We ran optPBE-vdW on NiPt2Rh (P4/mmm) and found that its total spin moment is 1.34 μB per formula unit.
When AuInNb8 (Cmmm) is calculated with DFT-r2SCAN, the total spin moment is 0.00 μB per formula unit.